DFT results

Compound; Space group; Method; Result
VW3Pd2; P4mm; HSE06; volume of the conventional unit cell (6 atoms) 89.73 Å³
Fe4Co3; R-3m; r2SCAN; volume of the conventional unit cell (hexagonal axes, Z = 3) 239.2 Å³